Co3 H4 O9 Si2 in P31m by r²SCAN+U+rVV10 => formation energy relative to the convex hull 0.0 meV atom⁻¹, density 3.54 g/cc
Cu1 S1 Sc1 Sr1 Te2 in Cmcm by r²SCAN => formation energy relative to the convex hull 45 meV atom⁻¹, atomization energy per atom 4.33 eV atom⁻¹, density 5.36 g/cc, E_form (SOC) -1.459 eV atom⁻¹
francium indium iodide FrIn3I8 in P-3m1 by r²SCAN+rVV10 => formation energy relative to the convex hull 95 meV atom⁻¹, density 3.81 g/cc, E_form (SOC) -0.710 eV atom⁻¹
ordered RbYTe0.5Se1.5 in P3m1 by r²SCAN+rVV10 => formation energy relative to the convex hull 13 meV atom⁻¹, atomization energy per atom 4.55 eV atom⁻¹, density 4.67 g/cc, E_form (SOC) -1.931 eV atom⁻¹
As1 Cl1 Nb1 O5 Rb1 in P4/nmm by r²SCAN => formation energy relative to the convex hull 10 meV atom⁻¹, atomization energy per atom 4.97 eV atom⁻¹, density 3.53 g/cc
potassium indium bromide KIn2Br3 in I4/mmm by r²SCAN+rVV10 => formation energy relative to the convex hull 50 meV atom⁻¹, atomization energy per atom 2.88 eV atom⁻¹, density 4.01 g/cc
C6H14Cl2CuN6O4 in P21/c by r²SCAN+rVV10 => formation energy relative to the convex hull 100 meV atom⁻¹, atomization energy per atom 4.35 eV atom⁻¹, density 1.96 g/cc
AuIn5Te8 in C2 by r²SCAN+rVV10 => formation energy relative to the convex hull 0.0 meV atom⁻¹, atomization energy per atom 3.03 eV atom⁻¹, density 6.13 g/cc, E_form (SOC) -0.374 eV atom⁻¹
Ba1 Mg1 O4 Si1 in P63 by r²SCAN => formation energy relative to the convex hull 22 meV atom⁻¹, atomization energy per atom 5.99 eV atom⁻¹, density 4.00 g/cc
Mg1 Ni1 O6 Si2 in Pbca by r²SCAN+U => formation energy relative to the convex hull 12 meV atom⁻¹, density 3.77 g/cc
Al1 Na1 O8 S2 in C2/m by r²SCAN => formation energy relative to the convex hull 0.0 meV atom⁻¹, atomization energy per atom 4.79 eV atom⁻¹, density 2.89 g/cc [expt.: density = 2.85 g/cm³ (monoclinic)]
C4 N3 Na1 in P-1 by r²SCAN => formation energy relative to the convex hull 304 meV atom⁻¹, atomization energy per atom 5.62 eV atom⁻¹, density 1.52 g/cc
As2 K2 O9 U1 in Pmmn by r²SCAN => formation energy relative to the convex hull 0.0 meV atom⁻¹, atomization energy per atom 4.92 eV atom⁻¹, density 4.31 g/cc, E_form (SOC) -2.179 eV atom⁻¹
Cs2NiBr5 in I4mm by r²SCAN+U+rVV10 => formation energy relative to the convex hull 100 meV atom⁻¹, density 4.18 g/cc
C8H16N2O6Zn in P21/c by r²SCAN+rVV10 => formation energy relative to the convex hull 118 meV atom⁻¹, atomization energy per atom 4.42 eV atom⁻¹, density 1.94 g/cc
silver cadmium chloride Ag3Cd2Cl8 in C2/m by r²SCAN+rVV10 => formation energy relative to the convex hull 47 meV atom⁻¹, atomization energy per atom 2.71 eV atom⁻¹, density 4.43 g/cc
cesium sodium titanium fluoride Cs2NaTi3F12 in R-3m by r²SCAN+U => formation energy relative to the convex hull 0.0 meV atom⁻¹, density 3.59 g/cc
O9 Ru1 Se3 in Cc by r²SCAN => formation energy relative to the convex hull 60 meV atom⁻¹, atomization energy per atom 3.74 eV atom⁻¹, density 4.07 g/cc
claudetite (As2O3) in P21/c by r²SCAN+rVV10 => formation energy relative to the convex hull 0.0 meV atom⁻¹, atomization energy per atom 4.23 eV atom⁻¹, density 4.29 g/cc [expt.: cohesive energy = 4.1007 eV per atom (claudetite, 0 K), density = 4020 kg/m³, or 4.02 g/cm³ (monoclinic (claudetite II))]
Si1 Te3 Ti1 in R-3 by r²SCAN+rVV10 => formation energy relative to the convex hull 31 meV atom⁻¹, atomization energy per atom 3.95 eV atom⁻¹, density 5.32 g/cc, E_form (SOC) -0.491 eV atom⁻¹
As1 Cu2 Na1 Se4 in I-42m by r²SCAN => formation energy relative to the convex hull 47 meV atom⁻¹, atomization energy per atom 3.11 eV atom⁻¹, density 4.77 g/cc
RbNpTiO5 in C2/c by r²SCAN => formation energy relative to the convex hull 77 meV atom⁻¹, atomization energy per atom 6.06 eV atom⁻¹, density 5.53 g/cc, E_form (SOC) -3.082 eV atom⁻¹
O6 Si1 Sr1 Te1 in P312 by r²SCAN => formation energy relative to the convex hull 9 meV atom⁻¹, atomization energy per atom 5.17 eV atom⁻¹, density 4.88 g/cc, E_form (SOC) -2.298 eV atom⁻¹
sodium calcium bromide Na5CaBr7 in Cmcm by r²SCAN+rVV10 => formation energy relative to the convex hull 16 meV atom⁻¹, atomization energy per atom 3.30 eV atom⁻¹, density 3.44 g/cc